1. TmNiBi [F-43m]: DFT (r2SCAN) isochoric heat capacity C$_{V}$ at T = 50 K 30.6 J/(mol K), isochoric heat capacity C$_{V}$ at T = 100 K 57.0 J/(mol K), isochoric heat capacity C$_{V}$ at T = 200 K 69.6 J/(mol K), isochoric heat capacity C$_{V}$ at T = 298 K 72.3 J/(mol K), isochoric heat capacity C$_{V}$ at T = 600 K 74.1 J/(mol K), isochoric heat capacity C$_{V}$ at T = 1000 K 74.7 J/(mol K)
2. orthorhombic Al$_{10}$Ge$_{2}$O$_{19}$ [Cmc2$_{1}$]: DFT (r2SCAN) lattice vibrational entropy at 50 K 12 J/(mol K), lattice vibrational entropy at 100 K 68 J/(mol K), lattice vibrational entropy at 200 K 236 J/(mol K), lattice vibrational entropy at 298 K 406 J/(mol K), lattice vibrational entropy at 600 K 825 J/(mol K), lattice vibrational entropy at 1000 K 1187 J/(mol K)
3. monoclinic RbAm$_{2}$SbS$_{8}$ [Cm]: r2SCAN+rVV10 E$_{coh}$ 3.89 eV per atom, electronic DOS g(E$_{F}$) 0.31 per eV per atom, unenhanced Sommerfeld coefficient γ 8.6 mJ/(mol K²), mass per unit volume 5.16 g/cc, heat of formation with spin-orbit effects included -1.130 eV per atom
4. orthorhombic BaAuAl$_{3}$ intermetallic [Cmcm]: DFT (r2SCAN) distance to the convex hull 0.0 meV per atom, E$_{coh}$ 3.75 eV per atom, electronic DOS g(E$_{F}$) 0.36 per eV per atom, unenhanced Sommerfeld coefficient γ 4.20 mJ/(mol K²), mass per unit volume 6.03 g/cc, heat of formation with spin-orbit effects included -0.519 eV per atom